{"formula": "orthorhombic cobalt phosphosulfide (CoPS)", "sg": "Pca2_1", "xc": "r2SCAN", "remark": "signs depend on the cell's orientation", "Pockels tensor component r33 [pm/V]": -0.99, "Pockels tensor component r23 [pm/V]": 0.58, "Pockels tensor component r42 [pm/V]": 0.34, "Pockels tensor component r13 [pm/V]": 0.30, "Pockels tensor component r51 [pm/V]": 0.20}
{"formula": "monoclinic Ge2P2S6", "sg": "Pc", "xc": "r2SCAN and r2SCAN+rVV10", "remark": "signs depend on the cell's orientation", "Pockels tensor component r53 [pm/V]": -0.90, "Pockels tensor component r42 [pm/V]": -0.84, "Pockels tensor component r13 [pm/V]": 0.65, "Pockels tensor component r31 [pm/V]": 0.12}
{"formula": "triclinic PSSb", "sg": "P1", "xc": "r2SCAN and r2SCAN+rVV10", "remark": "signs depend on the cell's orientation", "Pockels tensor component r21 [pm/V]": 5.13, "Pockels tensor component r33 [pm/V]": 4.68, "Pockels tensor component r22 [pm/V]": -4.30, "Pockels tensor component r11 [pm/V]": -3.52, "Pockels tensor component r62 [pm/V]": 2.68, "Pockels tensor component r41 [pm/V]": 2.15}
{"formula": "triclinic In2S2Te2Zn", "sg": "P1", "xc": "r2SCAN and r2SCAN+rVV10", "remark": "signs depend on the cell's orientation", "Pockels tensor component r61 [pm/V]": -0.47, "Pockels tensor component r31 [pm/V]": 0.37, "Pockels tensor component r13 [pm/V]": 0.30, "Pockels tensor component r51 [pm/V]": 0.19, "Pockels tensor component r62 [pm/V]": 0.15, "Pockels tensor component r21 [pm/V]": 0.04}
{"formula": "orthorhombic copper zinc silicon selenide", "xc": "r2SCAN", "remark": "signs depend on the cell's orientation", "Pockels tensor component r33 [pm/V]": -2.94, "Pockels tensor component r23 [pm/V]": 1.28, "Pockels tensor component r42 [pm/V]": 0.91, "Pockels tensor component r51 [pm/V]": 0.47, "Pockels tensor component r13 [pm/V]": 0.39}
{"formula": "Au2O3", "sg": "Fdd2", "xc": "r2SCAN", "remark": "signs depend on the cell's orientation", "Pockels tensor component r33 [pm/V]": -1.09, "Pockels tensor component r23 [pm/V]": 0.90, "Pockels tensor component r42 [pm/V]": 0.69, "Pockels tensor component r51 [pm/V]": 0.68, "Pockels tensor component r13 [pm/V]": 0.27}
{"formula": "monoclinic Cl3O7Pr3Si2", "sg": "P2_1", "xc": "r2SCAN", "remark": "signs depend on the cell's orientation", "Pockels tensor component r41 [pm/V]": 1.03, "Pockels tensor component r32 [pm/V]": -0.88, "Pockels tensor component r63 [pm/V]": 0.84, "Pockels tensor component r52 [pm/V]": 0.71, "Pockels tensor component r43 [pm/V]": -0.65, "Pockels tensor component r22 [pm/V]": -0.59}
{"formula": "tetragonal MgN4WZn2", "sg": "I-42m", "xc": "r2SCAN", "remark": "signs depend on the cell's orientation", "Pockels tensor component r63 [pm/V]": 2.52, "Pockels tensor component r41 [pm/V]": 2.03}
{"formula": "rhombohedral CaFNSr", "sg": "R3m", "xc": "r2SCAN", "remark": "signs depend on the cell's orientation", "Pockels tensor component r51 [pm/V]": -3.42, "Pockels tensor component r22 [pm/V]": 3.41, "Pockels tensor component r13 [pm/V]": -3.15, "Pockels tensor component r33 [pm/V]": 0.75}
{"formula": "tetragonal NbP2S8", "sg": "P-4n2", "xc": "r2SCAN", "remark": "signs depend on the cell's orientation", "Pockels tensor component r51 [pm/V]": -0.93, "Pockels tensor component r13 [pm/V]": -0.53}
{"formula": "rhombohedral P2Se6Sn", "sg": "R3", "xc": "r2SCAN and r2SCAN+rVV10", "remark": "signs depend on the cell's orientation", "Pockels tensor component r33 [pm/V]": 4.70, "Pockels tensor component r22 [pm/V]": -2.15, "Pockels tensor component r11 [pm/V]": -0.24, "Pockels tensor component r51 [pm/V]": 0.13, "Pockels tensor component r41 [pm/V]": 0.11, "Pockels tensor component r13 [pm/V]": 0.09}